Q: What does r2SCAN with HSE06 band edges give for S vacancy in LaCuOS (P4/nmm) (in the growth that favours it most) (remark: further charges may be stable)?
A: The formation energy with Fermi level in mid gap is 2.22 eV.

Q: What does r2SCAN with HSE06 band edges give for fluorine replacing selenium (F_Se) in CuSrSbOSe₂ (P2₁/m) (at (0.58, 0.25, 0.71) on a 2e lattice site)?
A: The zero phonon line (hole capture at charge -1) is 0.94 eV, the relaxation energy (hole capture at charge -1) is 0.47 eV, the mean phonon energy (hole capture at charge -1) is 15 meV, the lower bound on the Huang Rhys factor (hole capture at charge -1) is 32.4, the classical barrier to nonradiative capture (hole capture at charge -1) is 0.11 eV and the emission peak if radiative (hole capture at charge -1) is 0.46 eV.

Q: What does r2SCAN+rVV10 give for Ga₃Na₂Sb₃ (Pnma)?
A: The bulk over shear modulus is 1.54, the longitudinal sound speed is 3.74 km/s, the transverse sound speed is 2.20 km/s, the mean sound speed is 2.44 km/s, the Debye temperature is 246 K and the minimum lattice thermal conductivity is 0.52 W/(m K).

Task: estimate the r2SCAN result for Al₄CoCe (Pmma).
Answer: magnetisation 0.12 T

Task: estimate the r2SCAN result for SrRhP₂O₈ (C2/m).
Answer: Neel temperature 17 K, mean field temperature 34 K, Curie Weiss temperature -52 K, magnon bandwidth 25 meV and fastest magnon speed 14 km/s

Q: What does r2SCAN give for ordered Sc₂Mg₀.₅Zn₀.₅Al (R3̄m)?
A: The plasma frequency is 2.98 eV, the rms Fermi velocity is 3.31 ×10⁵ m/s, the resistivity times mean free path is 20.0 ×10⁻¹⁶ Ω m², the lowest plasma frequency is 2.89 eV, the highest plasma frequency is 3.14 eV and the resistivity times mean free path along best axis is 19.2 ×10⁻¹⁶ Ω m².

Q: What does r2SCAN give for TiTa2Pt (Ama2)?
A: The elastic constant (C44) is 159 GPa, the elastic constant (C55) is 94.7 GPa and the elastic constant (C66) is 94.2 GPa.

Task: estimate the r2SCAN with spin–orbit coupling result for conduction-band electrons in PdBa₂O₃ (Immm) (remark: The undoped crystal's own electrons and holes change the coefficient by 10 μV/K or more up to 10¹⁸ per cm³ at 300 K, up to 10¹⁹ at 600 K and up to 10²⁰ at 900 K, and the second set's often at heavier doping and lower temperature too. Those values hang on the gap, and on giving electrons and holes the same relaxation time. r2SCAN usually makes a gap too narrow. HSE06 gives these bands a gap of 1.70 eV).
Answer: highest power factor over relaxation time (with a coefficient of at least 100 microvolt per K, 300 K) 15 ×10¹⁰ W/(m K² s)

Q: What does r2SCAN give for α-bismuth orthoniobate (at 300 kelvin)?
A: The lattice thermal conductivity (a) is 3.1 W/(m K), the lattice thermal conductivity (b) is 2.5 W/(m K) and the lattice thermal conductivity (c) is 2.1 W/(m K).

Q: What does r2SCAN give for Ni₇Zr₂ (C2/m)?
A: The elastic constant (C46) is 13.8 GPa.

Task: estimate the r2SCAN result for Ru₂Ag₃LiO₆ (C2/m).
Answer: shear modulus 36.3 GPa, Young's modulus 99.1 GPa, Poisson ratio 0.36, density 7.10 g/cm³, hydrostatic bulk modulus 114 GPa and universal anisotropy index 4.6

Task: estimate the r2SCAN with spin–orbit coupling result for BeAg₂GeSe₄ (I4̄) (remark: The undoped crystal's own electrons and holes change the coefficient by 10 μV/K or more up to 10¹⁸ per cm³ at 900 K, and the second set's often at heavier doping and lower temperature too. Those values hang on the gap, and on giving electrons and holes the same relaxation time. r2SCAN usually makes a gap too narrow. HSE06 gives these bands a gap of 1.63 eV).
Answer: undoped conductivity over relaxation time (600 K) 0.00011 ×10¹⁸ per Ω m s and undoped conductivity over relaxation time (900 K) 0.0080 ×10¹⁸ per Ω m s

Q: What does r2SCAN+D3(BJ) give for HRhS2 (Pmn21) (-1% biaxial strain in the (010) plane)?
A: The lowest optical phonon at the zone centre (negative if imaginary) is 98.80 cm⁻¹.

Q: What does r2SCAN give for Ca2CuAg (Amm2)?
A: The permittivity at 633 nm (ε1) is -11 and the permittivity at 633 nm (ε2) is 12.

Q: What does r2SCAN with HSE06 band edges give for an arsenic monovacancy (V_As) in ordered Mg₀.₅Cd₀.₅SiAs₂ (I4̄)?
A: The transition level above valence band (+3/+2) is 0.03 eV, the transition level below conduction band (+3/+2) is 1.86 eV, the transition level above valence band (+2/+1) is 0.06 eV, the transition level below conduction band (+2/+1) is 1.82 eV, the transition level above valence band (+1/0) is 0.65 eV and the transition level below conduction band (+1/0) is 1.23 eV.

Task: estimate the r2SCAN result for Mn₂BaNHTe₂ (Imm2).
Answer: volume 25.2 Å³ per atom

Q: What does r2SCAN give for Y2ScCu6 (P6/mmm)?
A: The volume is 17.3 Å³ per atom.

Task: estimate the r2SCAN result for V2Fe3Ge (P63/mmc).
Answer: interband ε2 (3 eV) 21 and interband ε2 (5 eV) 7.1

Q: What does r2SCAN give for the (011̄2) surface of V₂ScK₂CsO₈ (P3̄m1)?
A: The surface energy is 0.49 J/m².

Task: estimate the r2SCAN result for the ScAu/diamond (111) contact.
Answer: interface energy 2.67 J/m²

Task: estimate the r2SCAN+rVV10 with HSE06 band edges result for the interface between K (110) and HfO₂ (101) (tetragonal zirconia type).
Answer: electron barrier 0.867 eV

Q: What does MACE-MPA-0 (machine-learned potential) give for the (100) surface of BiPd₄Pt₄ (I4/mmm) (16.9 Å thick)?
A: The surface energy is 1.55 J/m².

Task: estimate the r2SCAN result for GaTb₃O₆ (Cmc2₁) (at 300 kelvin).
Answer: cubic forces at classical thermal displacements percent of harmonic 16, four phonon percent of heat carrying phonons scattering 5 and tunnelling percent of conductivity 6

Task: estimate the r2SCAN with HSE06 band edges result for N on O's site in BaPdTeO6 (P312) (in equilibrium with the phases into which the crystal would decompose).
Answer: formation energy with Fermi level in mid gap 4.18 eV

Task: estimate the r2SCAN+rVV10 result for an Ag₃PS₄ (010)/HfSe₂ (0001) junction.
Answer: work of separation 0.29 J/m², shortest distance across 3.42 Å and interface dipole 0.12 eV

Q: What does r2SCAN+U give for CsMnCl3·2H2O (Pcca)?
A: The rms displacement along one axis at 0 K (Cs) is 0.055 Å, the rms displacement along one axis at 0 K (Mn) is 0.054 Å, the rms displacement along one axis at 0 K (O) is 0.080 Å, the rms displacement along one axis at 0 K (H) is 0.150 Å and the rms displacement along one axis at 0 K (Cl) is 0.065 Å.

Q: What does r2SCAN give for Pt₄La₃Sb₄ (Immm)?
A: The colour CIELAB (L*) is 72, the colour CIELAB (a*) is 2, the colour CIELAB (b*) is 2 and the colour CIELAB (C*) is 3.

Q: What does r2SCAN give for PbBe₂P₂O₈ (P2₁/c)?
A: The elastic constant (C11) is 166 GPa, the elastic constant (C12) is 71.0 GPa, the elastic constant (C13) is 70.0 GPa, the elastic constant (C22) is 176 GPa, the elastic constant (C23) is 37.6 GPa and the elastic constant (C33) is 74.6 GPa.

Task: estimate the HSE06 result for Cs₂TeBr₂F₄ (I4/mmm).
Answer: theoretical least direct gap 3.23 eV, theoretical band gap with spin-orbit coupling 3.15 eV and theoretical least direct gap with spin-orbit coupling 3.15 eV

Q: What does r2SCAN give for a substitutionally disordered alloy of Al₃.₄₆₇Y₀.₅₃₃C₃ (R3̄m) (remark: The cell didn't keep the structure that is given, since its atoms moved up to 1.5 Å from their sites, so its values are those of a distorted form)?
A: The mean lengths of the given structures bonds (Al–C) is 1.99 Å and the mean lengths of the given structures bonds (Y–C) is 2.31 Å.

Task: estimate the optB86b-vdW result for HfZrNbN3 (P-6m2).
Answer: density of states within about 0.4 eV of the Fermi level 0.370 states/eV per atom

Q: What does r2SCAN give for Al₄TaTi₅ (P4/mmm)?
A: The net spin moment (with spin-orbit coupling) is 0.80 μB per formula unit.